MgWSiO6 [P312], temperature: 300, grain: 20 by Boltzmann equation in r2SCAN -> average lattice thermal conductivity at 300 K from the Boltzmann transport equation with r2SCAN 18.21 W/m·K, minimum over directions of the lattice thermal conductivity κl at 300 K from r2SCAN Boltzmann transport 16.27 W/m·K, κph anisotropy ratio (max/min, 300 K, r2SCAN-BTE) 1.36, average relative linewidth ⟨Γ/ω⟩ at 300 K from the r2SCAN phonon Boltzmann equation 1.08 %, off-diagonal share of the lattice thermal conductivity at 300 K from r2SCAN Boltzmann transport 2.07 %, r2SCAN orientationally averaged lattice thermal conductivity κ_lat for 20 nm grains at 300 K 6 W/m·K
CuInMg2Se4 [I-42m, tetragonal], temperature: 300 by Boltzmann equation in r2SCAN+rVV10 -> average lattice thermal conductivity at 300 K from the Boltzmann transport equation with r2SCAN 6.58 W/m·K, minimum over directions of the lattice thermal conductivity κl at 300 K from r2SCAN Boltzmann transport 5.74 W/m·K, κph anisotropy ratio (max/min, 300 K, r2SCAN-BTE) 1.22, average relative linewidth ⟨Γ/ω⟩ at 300 K from the r2SCAN phonon Boltzmann equation 1.37 %, off-diagonal share of the lattice thermal conductivity at 300 K from r2SCAN Boltzmann transport 1.75 %